| Formula | Space group | Case | Theory | Result |
|---|---|---|---|---|
| Mn2Ru(CN)6 | P-31m | at 300 K | r²SCAN | cubic anharmonicity of the forces at classical thermal amplitudes as a percentage of the harmonic term 16 |
| Pt2IrO6 | C2/m | at 600 K | r2SCAN+rVV10 | cubic anharmonicity of the forces at classical thermal amplitudes as a percentage of the harmonic term 17; four-phonon scattering as a percentage of all scattering of heat-carrying phonons 11; percentage contribution of tunneling to thermal conductivity 1 |
| BaGaAlTe4 (barium gallium aluminum telluride) | P4/nbm | T = 600 K | r2SCAN+rVV10 | cubic anharmonicity of the forces at classical thermal amplitudes as a percentage of the harmonic term 28; four-phonon scattering as a percentage of all scattering of heat-carrying phonons 14; percentage contribution of tunneling to thermal conductivity 10 |
| TbCuS2 | P21/c | at 300 K | r²SCAN | cubic anharmonicity of the forces at classical thermal amplitudes as a percentage of the harmonic term 20; four-phonon scattering as a percentage of all scattering of heat-carrying phonons 16; percentage contribution of tunneling to thermal conductivity 12 |